Simulation summary

We ran DFT-r2SCAN on LiTl3Mo2O8 (P63mc) and found that its electron mass (in the ab plane) is 5.1 m_e and its electron mass (along c) is 4.8 m_e.

We ran DFT-r2SCAN on MnNiRhSn (F-43m) and found that its log moment slope with log volume is 0.60 and its hydrostatic bulk modulus is 162 GPa.

When a cesium-site vacancy (V_Cs) in CsNaTiO3 (Cmcm) is calculated with r2SCAN with HSE06 band edges (remark: further charges may be stable), the zero phonon line (electron capture at charge 0) is 4.30 eV, the relaxation energy (electron capture at charge 0) is 0.96 eV, the mean phonon energy (electron capture at charge 0) is 58 meV, the lower bound on the Huang Rhys factor (electron capture at charge 0) is 16.5, the classical barrier to nonradiative capture (electron capture at charge 0) is 2.89 eV and the emission peak if radiative (electron capture at charge 0) is 3.34 eV.

We ran DFT-r2SCAN on Y4RuCu2In (R-3m) and found that its unscreened plasma energy of free electrons is 3.77 eV, its least unscreened plasma energy over polarisations is 3.11 eV, its lowest plasmon is 12.29 eV, its sunlight absorbed by an opaque piece is 44 %, its daylight through a 10 nm film is 32 % and its width of hyperbolic range is 0.00 eV.

We ran DFT-r2SCAN on ScCoRh2C (P4/mmm) and found that its largest spin moment within a sphere is 0.88 μB.

When AgYO2 (P63/mmc) (lattice fixed to that of KYO2) is calculated with DFT-HSE06, the computed band gap is 2.33 eV.

When the BaSr2TiO5 (001) surface (Immm) (terminated by Sr over 2 O, from the bulk band edges) is calculated with DFT-r2SCAN, the surface electron affinity is -1.06 eV.

We ran DFT-r2SCAN on TaVCo (Amm2) and found that its nearest neighbours (V–V) is 2.38 Å, its nearest neighbours (V–Co) is 2.39 Å, its nearest neighbours (Co–Co) is 2.40 Å and its nearest neighbours (Ta–Co) is 2.80 Å.

We ran DFT (LDA) on RuCo3Ag (R3m) (2 GPa) and found that its net moment is 0.93 μB per atom.

When Sr3Al8 (Immm) is calculated with DFT-r2SCAN, the net moment is 0.00 μB per atom.

When Sr3Ta2O8 (C2/c) is calculated with DFT-r2SCAN, the electronic permittivity is 3.51, the ionic permittivity is 7.05, the refractive index is 1.87, the birefringence is 0.051, the reflectance below the gap is 0.093 and the electronic polarisability is 21.6 Å³ per formula unit.

We ran r2SCAN+rVV10 with HSE06 band edges on a substitutional iodine impurity at the tellurium site (I_Te) in YCuTe2 (P3m1) (growth environment in which the defect forms most readily, lattice site 1b (1/3, 2/3, 0.75)) and found that its formation energy with Fermi level at valence band top (charge +1) is 0.46 eV and its formation energy with Fermi level at valence band top (charge 0) is 1.56 eV.